Simulation summary

DFT-PBEsol predicts that RbCsMgBr4 (rubidium cesium magnesium bromide) (space group I4mm) has a single-crystal elastic constant C44 of 4.17 GPa, an ω_max(Γ) of the simulation cell of 224.2 cm^-1, a Poisson's ratio (Hill) of 0.307, a longitudinal wave speed c_L in a polycrystal of 2.691 km/s, a transverse sound velocity v_t of the polycrystalline aggregate of 1.421 km/s and a Debye temperature from elastic constants of 145.0 K.